When NaB12CP (space group Ima2) is calculated with r²SCAN shifted to the HSE06 gap, the refractive index at 589 nm (along a) is 2.67, the refractive index at 589 nm (along b) is 2.69 and the refractive index at 589 nm (along c) is 2.68.
As measured, Ni (Fm-3m) has a shear modulus of 78 GPa (fcc) and a Young's modulus of 207 GPa. We ran DFT-r2SCAN on Ni (space group Fm-3m) and found that its shear modulus is 110 GPa and its Young's modulus is 283 GPa.
When TiV$_3$O$_8$ (space group C222) is calculated with DFT-PBEsol, the volume is 10.8 Å³ per atom.
When a neutral O vacancy (next to 1 Ca and 3 In) in CaIn5O8 (space group F-43m) (56-atom cell) is calculated with DFT-HSE06, the density of states within about 0.4 eV of the Fermi level is 0.083 states/eV per atom.
When TiNbAs (space group P4/nmm) is calculated with DFT-PBEsol, the volume is 16.0 Å³ per atom.
We ran DFT-r2SCAN on LaNiRuAs2 (space group P4/nmm) and found that its field gradient Vzz (La) is -4.86 ×10²¹ V/m², its field gradient's asymmetry (La) is 0.00, its quadrupole coupling size (La) is 24.2 MHz, its highest NQR line (La) is 5.19 MHz, its field gradient Vzz (Ni) is -0.88 ×10²¹ V/m² and its field gradient's asymmetry (Ni) is 0.00.
We ran DFT-r2SCAN on LaMgAuIn (space group F-43m) and found that its electrons per atom (filled shells, In 5s) is 1.3, its band centre from the Fermi level (filled shells, In 5s) is -5.54 eV, its electrons per atom (filled shells, In 5p) is 2.5 and its band centre from the Fermi level (filled shells, In 5p) is -1.97 eV.
When ErSiO (space group R-3m) is calculated with r²SCAN+rVV10, the formation energy is -2.45 eV per atom.
When LaPO4 (space group P6222) is calculated with DFT-r2SCAN, the electron density of states mass is 26 m_e, the effective density of conduction states at 300 K is 3.3e+21 per cm³, the distance to the next conduction band is 0.00 eV, the hole mass is 5.3 m_e, the hole density of states mass is 4.9 m_e and the effective density of valence states at 300 K is 2.7e+20 per cm³.
We ran r²SCAN+rVV10 on Y$_8$C$_3$O (space group R-3m) and found that its states at the Fermi level is 0.57 per eV per atom.
When Sc$_4$IrAu$_2$ (space group R-3m) is calculated with DFT-r2SCAN, the resistivity times mean free path along worst axis is 17.7 ×10⁻¹⁶ Ω m².
When Li4RhNbO6 (space group C2) is calculated with DFT-r2SCAN, the mean electron effective mass is 4.30 electron masses.
We ran DFT-r2SCAN on HfTaSb (space group I4/mmm) and found that its plasma frequency is 3.29 eV, its rms Fermi velocity is 4.73 ×10⁵ m/s, its resistivity times mean free path is 22.7 ×10⁻¹⁶ Ω m², its lowest plasma frequency is 2.23 eV, its highest plasma frequency is 3.70 eV and its resistivity times mean free path along best axis is 18.2 ×10⁻¹⁶ Ω m².
We ran DFT-r2SCAN on CaMg$_2$In$_8$ (space group C2/m) and found that its electrons per atom (filled shells, In 5s) is 1.3, its band centre from the Fermi level (filled shells, In 5s) is -4.94 eV, its electrons per atom (filled shells, In 5p) is 2.1 and its band centre from the Fermi level (filled shells, In 5p) is -3.16 eV.
When Ga$_2$Al$_3$Sb$_5$ (space group C2) is calculated with DFT-PBEsol (remark: without LO-TO splitting), the highest zone-center phonon frequency is 311 cm⁻¹.
We ran r²SCAN+rVV10 on P-3m1 Co2AlSi2(11-20) on F-43m GaP(110) and found that its shortest distance across is 2.22 Å and its interface dipole is 0.31 eV.